DFT results

When Cu2BiInSe4 (space group I-42m) is calculated with hybrid DFT (HSE06), the unit-cell volume (Z = 2) is 425.3 Å³ and the volume per atom is 26.58 Å³.
When Zn₂CaGe₂ (space group C2/m, #12) is calculated with DFT (PBEsol), the cell volume (Z = 2) is 187.8 Å³ and the volume per atom is 18.78 Å³.
We ran DFT (PBEsol) on RuW₈ (space group I4/mmm, #139) and found that its unit cell volume (Z = 2) is 278.8 Å³.
We ran DFT (r2SCAN) on PdLaSb (space group F-43m, #216) and found that its unit cell volume is 318.4 Å³, its number of formula units Z is 4 and its volume per atom is 26.53 Å³.
We ran DFT (r2SCAN) on CoLuGe₃ (space group I4mm, #107) and found that its cell volume (Z = 2) is 170.8 Å³.
We ran r2SCAN+rVV10 on Ag₂SBr₂ (space group C2/m, #12) and found that its volume of the unit cell is 475.4 Å³ and its number of formula units Z is 4.
When Ta₂As₃ (space group C2/m, #12) is calculated with SevenNet-l3i5 (machine-learned potential), the cell volume V is 382.1 Å³ and the number of atoms in the cell is 20.
We ran DFT (r2SCAN) on Fe₈MnTa₃ (space group R3m, #160) and found that its volume of the unit cell (hexagonal axes, 36 atoms) is 475.6 Å³ and its volume per atom is 13.21 Å³.
When Mg₃K₂Te₄ (space group C222, #21) is calculated with r2SCAN+rVV10, the unit cell volume (Z = 2) is 611.5 Å³ and the volume per atom is 33.97 Å³.
When Na₂Ca₂O₆ (space group I2₁3, #199) is calculated with DFT (r2SCAN), the volume of the conventional unit cell is 474.0 Å³ and the number of formula units Z is 4.
We ran PET-MAD-S 1.6 (machine-learned potential) on MoLaCsO₅ (space group P4/nmm, #129) and found that its cell volume (16 atoms) is 303.2 Å³.
When La₄Se₃ (space group R-3m, #166) is calculated with r2SCAN+rVV10, the unit cell volume (hexagonal axes, Z = 3) is 650.2 Å³.
When TaTi3SiC2 (space group Cmcm) is calculated with hybrid DFT (HSE06), the cell volume V (28 atoms) is 355.2 Å³ and the volume per atom is 12.68 Å³.
When ScNaCs₂I₆ (space group Fm-3m, #225) is calculated with DFT (PBE), the conventional cell volume is 1821 Å³ and the number of atoms in the cell is 40.
We ran MACE-MPA-0 (machine-learned potential) on Ga2ScAlO6 (space group P1) and found that its unit cell volume is 223.5 Å³, its number of formula units Z is 2 and its volume per atom is 11.17 Å³.
We ran r2SCAN+U+rVV10 on MnMoO₄·H₂O (space group P-1, #2) and found that its unit-cell volume (Z = 2) is 200.9 Å³.